First-principles data

Calculations on the 119Sn Mössbauer spectrum of KIn2Sn2Br7 in Imm2 with r2SCAN+rVV10 yield a Sn Mössbauer shift δ (w.r.t. CaSnO3 or SnO2) of 3.78 mm/s, a Sn Mössbauer ΔEQ of 0.75 mm/s, a Vzz(Sn) of -8.37 ×10²¹ V/m² and a ηQ(Sn) of 0.72. Calculations on the 119Sn Mössbauer resonance in La12Rh6Sn in Im-3, No. 204 with r²SCAN yield a Sn Mössbauer shift δ (w.r.t. CaSnO3 or SnO2) of 1.89 mm/s and a Sn Mössbauer ΔEQ of 0.00 mm/s. With r²SCAN, we obtain for the 119Sn Mössbauer resonance in SrCu4Sn12 in Im-3, No. 204 a Sn Mössbauer shift δ (w.r.t. CaSnO3 or SnO2) of 2.32 mm/s, a Sn Mössbauer ΔEQ of -0.74 mm/s, a Vzz(Sn) of 8.84 ×10²¹ V/m² and a ηQ(Sn) of 0.24. Calculations on the 119Sn Mössbauer resonance in Y5Rh2Sn in I4/mcm, No. 140 with r²SCAN yield a Sn Mössbauer shift δ (w.r.t. CaSnO3 or SnO2) of 1.76 mm/s, a Sn Mössbauer ΔEQ of 0.21 mm/s, a Vzz(Sn) of -2.53 ×10²¹ V/m² and a ηQ(Sn) of 0.00.